* AuEuSb (P63/mmc, #194): revPBE+D3 magnetic moment 7.0 μB per formula unit